Simulation summary

CaYIrGe2 [C2/m]
functional: r²SCAN
mean Bader basin volume V_Bader of Ca: 14.2 Å³
mean Bader basin volume V_Bader of Y: 15.8 Å³
mean Bader basin volume V_Bader of Ir: 26.4 Å³
mean Bader basin volume V_Bader of Ge: 24.7 Å³

Rb2K2IrO4 [C2/m]
functional: r²SCAN
mean Bader basin volume V_Bader of Rb: 25.9 Å³
mean Bader basin volume V_Bader of K: 20.2 Å³
mean Bader basin volume V_Bader of Ir: 20.2 Å³
mean Bader basin volume V_Bader of O: 16.8 Å³

manganese palladium silicide (Mn2Pd8Si) [Immm]
functional: r²SCAN
mean Bader basin volume V_Bader of Mn: 11.0 Å³
mean Bader basin volume V_Bader of Pd: 16.8 Å³
mean Bader basin volume V_Bader of Si: 9.2 Å³

CaLaAl3O7 [Cmm2]
functional: r²SCAN
mean Bader basin volume V_Bader of Ca: 12.5 Å³
mean Bader basin volume V_Bader of La: 18.6 Å³
mean Bader basin volume V_Bader of Al: 3.5 Å³
mean Bader basin volume V_Bader of O: 16.4 Å³

ScZr2Ni9 [P4/mmm]
functional: r²SCAN
mean Bader basin volume V_Bader of Sc: 9.3 Å³
mean Bader basin volume V_Bader of Zr: 12.0 Å³
mean Bader basin volume V_Bader of Ni: 13.2 Å³

Rb2Ta3Cl9 [C2/m]
functional: r²SCAN+rVV10
mean Bader basin volume V_Bader of Rb: 27.9 Å³
mean Bader basin volume V_Bader of Ta: 13.8 Å³
mean Bader basin volume V_Bader of Cl: 29.2 Å³

C5H12MnN2O9 [P-1]
functional: r²SCAN+U+rVV10
mean Bader basin volume V_Bader of N: 12.6 Å³
mean Bader basin volume V_Bader of H: 2.1 Å³
mean Bader basin volume V_Bader of Mn: 10.4 Å³
mean Bader basin volume V_Bader of C: 7.4 Å³
mean Bader basin volume V_Bader of O: 17.5 Å³

Mn2Cu [P-1]
functional: r²SCAN
mean Bader basin volume V_Bader of Mn: 12.9 Å³
mean Bader basin volume V_Bader of Cu: 14.3 Å³

Li3PuSb2 [P-3m1]
functional: r²SCAN
mean Bader basin volume V_Bader of Li: 3.9 Å³
mean Bader basin volume V_Bader of Pu: 24.4 Å³
mean Bader basin volume V_Bader of Sb: 48.6 Å³

gold scandium sulfide (AuScS2) [R3m]
functional: r²SCAN
mean Bader basin volume V_Bader of Au: 24.0 Å³
mean Bader basin volume V_Bader of Sc: 10.0 Å³
mean Bader basin volume V_Bader of S: 24.1 Å³

Co-Ir compound CoIr [P4/mmm]
functional: r²SCAN
mean Bader basin volume V_Bader of Co: 9.5 Å³
mean Bader basin volume V_Bader of Ir: 15.8 Å³

zinc iron iridium oxide (ZnFeIrO6) [P-31c]
functional: r²SCAN+U
mean Bader basin volume V_Bader of Zn: 8.9 Å³
mean Bader basin volume V_Bader of Fe: 6.9 Å³
mean Bader basin volume V_Bader of Ir: 10.5 Å³
mean Bader basin volume V_Bader of O: 11.5 Å³

calcium magnesium iron hydride (CaMg2FeH8) [P-3m1]
functional: r²SCAN
mean Bader basin volume V_Bader of Ca: 13.6 Å³
mean Bader basin volume V_Bader of Mg: 5.4 Å³
mean Bader basin volume V_Bader of Fe: 11.3 Å³
mean Bader basin volume V_Bader of H: 8.7 Å³

La-Rh-Cu compound La2Rh5Cu5 [Pmmm]
functional: r²SCAN
mean Bader basin volume V_Bader of La: 20.2 Å³
mean Bader basin volume V_Bader of Rh: 18.2 Å³
mean Bader basin volume V_Bader of Cu: 12.7 Å³

iron vanadium oxide (FeV2O6) [C2/c]
functional: r²SCAN+U
mean Bader basin volume V_Bader of Fe: 9.4 Å³
mean Bader basin volume V_Bader of V: 7.5 Å³
mean Bader basin volume V_Bader of O: 16.0 Å³

La-Cu-Sn compound La3CuSn2 [Pnma]
functional: r²SCAN
mean Bader basin volume V_Bader of La: 27.4 Å³
mean Bader basin volume V_Bader of Cu: 21.3 Å³
mean Bader basin volume V_Bader of Sn: 39.4 Å³

Ba2ZnUTe5 [Cmc21]
functional: r²SCAN+rVV10
mean Bader basin volume V_Bader of Ba: 28.4 Å³
mean Bader basin volume V_Bader of Zn: 16.9 Å³
mean Bader basin volume V_Bader of U: 22.8 Å³
mean Bader basin volume V_Bader of Te: 44.1 Å³

La-Ga-Al compound LaGaAl2 [Ama2]
functional: r²SCAN
mean Bader basin volume V_Bader of La: 24.0 Å³
mean Bader basin volume V_Bader of Ga: 23.5 Å³
mean Bader basin volume V_Bader of Al: 20.6 Å³

Mg-Au-Ga compound Mg5Au4Ga [P4/mmm]
functional: r²SCAN
mean Bader basin volume V_Bader of Mg: 5.8 Å³
mean Bader basin volume V_Bader of Au: 29.9 Å³
mean Bader basin volume V_Bader of Ga: 28.5 Å³

Pd-Pt-Cu compound Pd3Pt4Cu [C2/m]
functional: r²SCAN
mean Bader basin volume V_Bader of Pd: 14.0 Å³
mean Bader basin volume V_Bader of Pt: 16.4 Å³
mean Bader basin volume V_Bader of Cu: 10.3 Å³

calcium platinum boride (Ca2Pt6B) [Fm-3m]
functional: r²SCAN
mean Bader basin volume V_Bader of Ca: 10.9 Å³
mean Bader basin volume V_Bader of Pt: 19.3 Å³
mean Bader basin volume V_Bader of B: 5.5 Å³

lanthanum telluride (La2Te5) [Cmcm]
functional: r²SCAN+rVV10
mean Bader basin volume V_Bader of La: 22.4 Å³
mean Bader basin volume V_Bader of Te: 36.0 Å³

NaPbClF2 [Cmcm]
functional: r²SCAN
mean Bader basin volume V_Bader of Na: 9.3 Å³
mean Bader basin volume V_Bader of Pb: 22.4 Å³
mean Bader basin volume V_Bader of Cl: 33.9 Å³
mean Bader basin volume V_Bader of F: 14.6 Å³

potassium thallium iridium bromide (K2TlIrBr6) [R-3]
functional: r²SCAN+rVV10
mean Bader basin volume V_Bader of K: 23.7 Å³
mean Bader basin volume V_Bader of Tl: 31.2 Å³
mean Bader basin volume V_Bader of Ir: 16.5 Å³
mean Bader basin volume V_Bader of Br: 37.5 Å³